crystal & space group & theory & r2SCAN mean spin splitting at E$_{F}$ [meV] \\
\hline
Ta$_{4}$C$_{3}$SCl & R3m & r2SCAN with spin-orbit coupling & 100 \\